Computed values

We ran r2SCAN with HSE06 band edges on a Cu_Zn center in CuZnGaSe3 (Cm) and found that its transition level ε(0/-) measured from the VBM is 0.40 eV and its transition level ε(0/-) measured down from the CBM is 0.80 eV.
When Cs2LiTaSe4 (Fddd) is calculated with r2SCAN+rVV10, the Cs 5p electron count per atom (filled states) is 6.0, the VBM-referenced center of mass of the occupied Cs 5p partial DOS is -7.90 eV, the Ta 5d electron count per atom (filled states) is 3.7, the Se 4p electron count per atom (filled states) is 4.8 and the VBM-referenced center of mass of the occupied Se 4p partial DOS is -1.57 eV.
We ran r2SCAN on Be4Pd2Se5S (P-4m2) and found that its enthalpy of formation is -0.8 eV/atom.
We ran DD-RSH-CAM with spin-orbit coupling on K3TeSeSCl (Pm) and found that its calculated Eg^dir − Eg (DD-RSH-CAM) is 0.23 eV.
We ran r2SCAN+rVV10 on amorphous Hf65Si22Y13 oxide (remark: a learned potential made the glass) and found that its ρ is 7.34 g/cm³.
When hole transport in AgMg2GaSe4 (I-42m) is calculated with HSE06+SOC, the thermopower at 600 K for a doping level of 1e+18 cm⁻³ is 707 μV/K, the thermopower at 600 K for a doping level of 1e+19 cm⁻³ is 509 μV/K, the thermopower at 600 K for a doping level of 1e+20 cm⁻³ is 317 μV/K and the thermopower at 600 K for a doping level of 1e+21 cm⁻³ is 149 μV/K.
We ran r2SCAN on Ba2Ag3Al (Fmmm) and found that its N_5d(EF) of Ba in states/(eV·Ba atom) is 0.78, its N_4d(EF) of Ag in states/(eV·Ag atom) is 0.042 and its N_3p(EF) of Al in states/(eV·Al atom) is 1.42.
We ran r2SCAN with HSE06 band edges on a W_Ta center in Ca4Ta2O9 (P21/c) (reduced coordinates (0.33, 0.51, 0.16), position 4e) (remark: further charges may be stable) and found that its number of unpaired electrons in the +1 charge state is 0.00, its number of unpaired electrons in the 0 charge state is 1, its number of unpaired electrons in the -1 charge state is 2 and its number of unpaired electrons in the -2 charge state is 3.